DFT results

crystal & space group & method & remark & result \\
\hline
Cl6 Cr1 Li1 Na1 & P312 & r2SCAN+U & - & cell volume (Z = 1) 199.5 Å³ \\
Ca3 Co4 Ga4 & I$\bar{4}$3m & r2SCAN & - & unit-cell volume 401.3 Å³; number of formula units Z 2; volume per atom 18.24 Å³ \\
Ag1 As1 Cu2 S4 & I$\bar{4}$ & r2SCAN & - & unit cell volume 312.6 Å³; number of atoms in the cell 16; volume per atom 19.54 Å³ \\
Cd4 Po2 S1 Se1 & I$\bar{4}$ & r2SCAN & - & unit cell volume 515.9 Å³; number of formula units Z 2 \\
Co2 Ga2 Hf1 Ir2 Mn1 & P$\bar{4}$m2 & PBEsol & - & cell volume 107.8 Å³; number of atoms in the cell 8 \\
Co3 Ir3 Rh3 Ta2 V1 & P$\bar{1}$ & PBEsol & - & unit cell volume (12 atoms) 158.8 Å³; volume per atom 13.24 Å³ \\
B4 Hf1 Y1 & Pmmm & LDA & - & volume of the conventional unit cell (Z = 1) 62.84 Å³; volume per atom 10.47 Å³ \\
Hf4 Ir1 Ru3 & I4/mmm & r2SCAN & - & unit cell volume (16 atoms) 271.5 Å³ \\
PdSiGe & I-4m2 & rVV10 & - & unit cell volume (6 atoms) 110.3 Å³ \\
ordered Zr$_{0.5}$Ti$_{0.5}$O$_2$ & Pca2$_1$ & LDA & - & unit-cell volume (24 atoms) 247.9 Å³ \\
O6 Si2 Ti1 & C222 & optB88-vdW & - & conventional cell volume 285.6 Å³; number of formula units Z 2 \\
Rb3NbS2Te2 & Fmm2 & MS1 & - & volume of the conventional unit cell 1298 Å³; number of formula units Z 4; volume per atom 40.57 Å³ \\
ordered Mg$_{0.5}$Hg$_{0.5}$S & R3m & PBE+D3 & - & cell volume V (hexagonal axes) 292.6 Å³; number of atoms in the cell 12; volume per atom 24.38 Å³ \\
Lu1 O19 Ta7 & P$\bar{6}$c2 & r2SCAN & - & volume of the unit cell 662.0 Å³; number of atoms in the cell 54; volume per atom 12.26 Å³ \\
Co13 Ti3 & P$\bar{6}$m2 & MACE-MPA-0 (machine-learned potential) & - & conventional cell volume 184.8 Å³; number of atoms in the cell 16 \\
Ba8 Cs2 Te9 & R$\bar{3}$m & r2SCAN+rVV10 & - & unit cell volume (hexagonal axes, Z = 3) 2539 Å³ \\
Ac2 Cu1 Mn1 O6 & C2/m & r2SCAN+U & - & cell volume (20 atoms) 244.2 Å³ \\
Ag1 Rh8 & I4/mmm & SevenNet-0 (machine-learned potential) & doubtful: it relaxed to a cell whose proportions differ from the given one's by over 8% & unit cell volume 264.2 Å³; number of atoms in the cell 18 \\
Cd1 O1 Zn1 Zr4 & P$\bar{1}$ & SevenNet-0 (machine-learned potential) & doubtful: it relaxed to a cell whose proportions differ from the given one's by over 8% & conventional cell volume 266.3 Å³; number of atoms in the cell 14 \\
Au3 Pd4 & C2/m & EAM (force field) & - & volume of the unit cell (Z = 2) 219.4 Å³; volume per atom 15.67 Å³ \\
C1 N1 Zr2 & Pmmn & PBE & - & volume of the unit cell (8 atoms) 101.4 Å³ \\
F3 Sn1 & Fm$\bar{3}$m & SCAN+rVV10 & - & cell volume (Z = 8) 652.5 Å³ \\
In1 S1 & Pnma & PBEsol & - & conventional cell volume 182.6 Å³; number of formula units Z 4 \\
zinc-blende SnC & - & r2SCAN & - & unit cell volume (8 atoms) 128.9 Å³ \\
O6 Pa1 Rb6 & R$\bar{3}$ & r2SCAN & - & unit-cell volume (hexagonal axes, Z = 3) 862.7 Å³; volume per atom 22.12 Å³ \\
O4 Ta1 V1 & F222 & HSE06 & not the ground state & volume of the unit cell (Z = 4) 291.1 Å³ \\
Mg$_8$Nb$_7$O$_{24}$(HCO$_3$) & Pm & r2SCANh & - & unit-cell volume 572.4 Å³; number of formula units Z 1 \\
C3 Hf4 In3 Nb2 & C2/c & r2SCAN & - & volume of the unit cell (Z = 4) 811.7 Å³; volume per atom 16.91 Å³ \\
C1 Ga2 O1 & R3m & MACE-MPA-0 (machine-learned potential) & - & volume of the conventional unit cell (hexagonal axes, Z = 3) 151.8 Å³ \\
antiperovskite Sc$_3$AlN & - & r2SCAN & - & conventional cell volume 85.38 Å³; number of atoms in the cell 5 \\
LaPdZnGa2 & I-4m2 & PBEsol & - & unit cell volume (Z = 2) 190.8 Å³ \\
Ag4 Cs1 F12 K3 & P422 & PBEsol & - & unit cell volume (20 atoms) 325.7 Å³ \\